{"formula": "RuN3O3I", "sg": "P63mc", "xc": "rVV10", "remark": "without LO-TO splitting", "highest optical phonon frequency at Γ [cm-1]": 1780}
{"formula": "C12H8Ag2FeN8", "sg": "C2/c", "xc": "r2SCAN+rVV10 shifted to the HSE06 gap", "photon energy hν at the 1 per micron onset of direct absorption [eV]": 3.16, "calculated absorption onset energy minus bandgap [eV]": 0.06, "photon energy hν at the 10 per micron onset of direct absorption [eV]": 3.25, "optical absorption coefficient for vertical transitions at a wavelength of 589 nm [per μm]": 0.00, "ideal solar cell efficiency for a 0.5 μm thick absorber with direct absorption only [%]": 3.0}
{"formula": "C5F2BrI2N", "sg": "P2_1/c", "xc": "HSE06+D3(BJ)", "effective mass of electrons [m_e]": 2.01}
{"formula": "Ti4ZnGeC2", "sg": "P-6m2", "xc": "r2SCAN", "free-carrier plasma frequency [eV]": 3.52, "rms Fermi velocity ⟨v_F²⟩^(1/2) [×10⁵ m/s]": 4.14, "product of electrical resistivity ρ and carrier mean free path λ [×10⁻¹⁶ Ω m²]": 17.6, "lowest free-carrier plasma energy [eV]": 1.55, "largest intraband plasma frequency [eV]": 4.17, "product of bulk resistivity and mean free path (ρ0λ) along the optimal axis [×10⁻¹⁶ Ω m²]": 13.0}
{"formula": "SrScF5", "sg": "Immm", "xc": "r2SCAN", "density of states effective mass for electrons [m_e]": 11, "NC (300 K) [per cm³]": 9.4e+20, "spacing of the two lowest CBs [eV]": 0.21, "mh* [m_e]": 12, "mdh* [m_e]": 17, "valence band effective density of states Nv at room temperature [per cm³]": 1.8e+21}
{"formula": "Sc4Pt3Cu", "sg": "R-3m", "xc": "r2SCAN", "B0 [GPa]": 135}
{"formula": "RuTiAl", "sg": "I4mm", "case": "+4.5% shear strain between [110] and [001]", "xc": "TM", "magnetic moment per atom [μ_B/atom]": 0.25}
{"formula": "LaMnGa3", "sg": "I-4m2", "xc": "r2SCAN", "magnetic moment per atom [μ_B/atom]": 0.79}
{"formula": "hafnon (HfSiO4)", "case": "yttrium–hydrogen defect pair (Y_Hf–H_i)", "xc": "HSE06", "association energy for Y_Hf^{×} + H_i^{•} → (Y_Hf–H_i)^{•} (positive means attraction) [eV]": 0.23, "association energy for Y_Hf′ + H_i^{•} → (Y_Hf–H_i)^{×} (positive means attraction) [eV]": 0.50, "association energy for Y_Hf′ + H_i′ → (Y_Hf–H_i)′′ (positive means attraction) [eV]": -0.26}
{"formula": "a-B9Fe76Si13Zr2", "xc": "r2SCAN", "remark": "a learned potential made the glass", "cv (harmonic, 500 K) [J/(g K)]": 0.484, "cv (harmonic, 600 K) [J/(g K)]": 0.491}
{"formula": "P6_3/mmc Ti(10-10) on top of I4/mmm Ba3In2O6(001)", "xc": "r2SCAN+rVV10 with HSE06 band edges", "remark": "this method failed a lab check: a barrier's change between two metals on one substrate", "n-SBH [eV]": 0.207, "p-SBH [eV]": 1.91}
{"formula": "PdTe2Br6", "sg": "P-1", "xc": "rVV10", "E_form [eV atom⁻¹]": -0.57}
{"formula": "PtNiSe4", "sg": "P2/m", "case": "cell parameters taken from PtNiS4", "xc": "M06-SX", "calculated electronic band gap [eV]": 0.00}
{"formula": "RbAgPuCl6", "sg": "P-31c", "xc": "HSE06", "calculated smallest direct band-gap energy Eg,dir [eV]": 1.85}
{"formula": "Fe3AlGe(10-11)", "sg": "R-3m", "case": "outermost layer FeAl, subsurface Ge", "xc": "r2SCAN", "workfunction [eV]": 4.51}
{"formula": "Ru2B3(20-25)", "sg": "P6_3/mmc", "xc": "LDA", "surface formation energy [J m⁻²]": 3.34}